First-principles data

cubic NiCr<sub>2</sub>O<sub>4</sub> was studied in MACE-MPA-0 (machine-learned potential), where its unit-cell volume equals 599.4 Å³, its number of atoms in the cell equals 56 and its volume per atom equals 10.70 Å³.
Within r²SCAN+rVV10, Sr3Y3ScSe8 [R-3m] is found to have a unit-cell volume (hexagonal axes) of 1238 Å³ and a number of atoms in the cell of 45.
cubic BiRhTe [P2<sub>1</sub>3] was studied in DFT-r2SCAN, where its unit-cell volume equals 283.2 Å³ and its number of formula units Z equals 4.
Ba2CaH6 [P-3m1] was studied in r²SCAN+rVV10, where its unit-cell volume equals 143.2 Å³ and its number of atoms in the cell equals 9.
Within DFT-PBE, orthorhombic PtPdSi<sub>2</sub> [Pmc2<sub>1</sub>] is found to have a unit-cell volume of 122.1 Å³ and a number of formula units Z of 2.
marcasite-type NiSb<sub>2</sub> was studied in DFT (LDA), where its unit-cell volume equals 122.3 Å³ and its number of formula units Z equals 2.
Within DFT-r2SCAN, rhombohedral NaSr<sub>3</sub>RuO<sub>6</sub> [R-3c] is found to have a unit-cell volume (hexagonal axes, 66 atoms) of 924.7 Å³.
B2 LaMg [Pm-3m] was studied in DFT-r2SCAN, where its unit-cell volume equals 63.04 Å³ and its number of formula units Z equals 1.
Within DFT-HSE06, AlAgCa3As2Se2 [#9] is found to have a unit-cell volume (36 atoms) of 909.4 Å³.
Na2B2S5 [C2/c] was studied in DFT-PBE, where its unit-cell volume equals 947.5 Å³ and its number of atoms in the cell equals 36.
Within DFT-r2SCAN, rhombohedral CaRhF<sub>6</sub> [R-3] is found to have a unit-cell volume (hexagonal axes) of 349.7 Å³ and a number of atoms in the cell of 24.
trigonal Ti<sub>7</sub>C [P3m1] was studied in DFT-PBEsol, where its unit-cell volume (Z = 1) equals 123.4 Å³.
monoclinic Pb<sub>2</sub>Cd<sub>2</sub>SSe<sub>3</sub> [Cm] was studied in DFT-r2SCAN, where its unit-cell volume equals 406.5 Å³, its number of atoms in the cell equals 16 and its volume per atom equals 25.41 Å³.
cubic Rb<sub>6</sub>OTe<sub>2</sub> [Fm-3m] was studied in DFT-PBEsol, where its unit-cell volume (36 atoms) equals 1315 Å³.
Within DFT-r2SCAN, tetragonal BaZrN<sub>2</sub> [P4/nmm] is found to have a unit-cell volume of 146.1 Å³ and a number of atoms in the cell of 8.
Within DFT-r2SCAN, tetragonal PdIn<sub>2</sub> [I4/mcm] is found to have a unit-cell volume (12 atoms) of 246.0 Å³ and a volume per atom of 20.50 Å³.
Within DFT-r2SCAN, tetragonal LiMg<sub>2</sub>BeGa<sub>3</sub>Te<sub>8</sub> [P-4] is found to have a unit-cell volume of 459.6 Å³ and a number of formula units Z of 1.
Within r²SCAN+D3(BJ), monoclinic Sb<sub>4</sub>S<sub>3</sub>Te<sub>3</sub> [P2<sub>1</sub>/m] is found to have a unit-cell volume (20 atoms) of 586.6 Å³.
tetragonal CrTiSbO<sub>6</sub> [P4<sub>2</sub>nm] was studied in r²SCAN+U, where its unit-cell volume equals 192.8 Å³ and its number of formula units Z equals 2.
Within r²SCAN+rVV10, orthorhombic Li<sub>7</sub>NBr<sub>4</sub> [Imm2] is found to have a unit-cell volume of 443.0 Å³, a number of atoms in the cell of 24 and a volume per atom of 18.46 Å³.
Within PET-MAD-S 1.6 (machine-learned potential), In2Ga2PAs3 [Cm] is found to have a unit-cell volume of 399.4 Å³, a number of formula units Z of 2 and a volume per atom of 24.96 Å³.
Within DFT-PBEsol, tetragonal MgZnF<sub>4</sub> [I4<sub>1</sub>md] is found to have a unit-cell volume of 270.8 Å³ and a number of formula units Z of 4.
orthorhombic CaScB<sub>3</sub>O<sub>7</sub> [Cmm2] was studied in DFT-r2SCAN, where its unit-cell volume equals 421.0 Å³ and its number of formula units Z equals 4.
Within DFT-r2SCAN, tetragonal TmCoIn<sub>5</sub> [P4/mmm] is found to have a unit-cell volume of 151.3 Å³, a number of atoms in the cell of 7 and a volume per atom of 21.62 Å³.